First-principles data

At the MS0 level, cubic Co3 Mn4 Pt1 (#229) shows a unit cell volume of 196.9 Å³ and a number of atoms in the cell of 16.
According to r2SCAN, Th2Ga (I4/mcm) has a unit cell volume (12 atoms) of 333.0 Å³.
According to HSE06, SrAgCuGe2 (I-4m2) has a unit cell volume (Z = 2) of 203.0 Å³ and a volume per atom of 20.30 Å³.
According to PBEsol, hexagonal Al3 Cu1 Ge2 In3 (#189) has a unit cell volume of 171.5 Å³ and a number of formula units Z of 1.